Q: What does r2SCAN, harmonic give for HfBi₁₂O₂₀ (I23)?
A: The upper-to-lower edge frequency ratio of the lowest phonon band gap (r2SCAN, 1 if no gap) is 1.12, the r2SCAN zero-point vibrational energy is 48.2 meV per atom and the entropy of lattice vibrations at 298 K at the r2SCAN level is 977 J/(mol K).

Task: estimate the PBEsol+DMFT result for Fe₂MgSiP (I4mm) (at the lattice parameters of CdFe₂SiP).
Answer: electronic specific heat coefficient Cel/T 14.100 mJ/(mol K²)

Q: What does r2SCAN+rVV10 give for SbS₂ (C2/m)?
A: The vibrational entropy S_vib at T = 50 K is 15.6 J/(mol K), the vibrational entropy S_vib at T = 100 K is 38.4 J/(mol K), the vibrational entropy S_vib at T = 200 K is 76.2 J/(mol K), the vibrational entropy S_vib at T = 298 K is 102.6 J/(mol K), the vibrational entropy S_vib at T = 600 K is 152.4 J/(mol K) and the vibrational entropy S_vib at T = 1000 K is 190.2 J/(mol K).

Task: estimate the r2SCAN result for Ni₅₇Fe₃₃B₁₀ amorphous alloy (remark: a learned potential made the glass).
Answer: phonon entropy at 300 K 3.39 k_B per atom and E_ZPE 41.1 meV per atom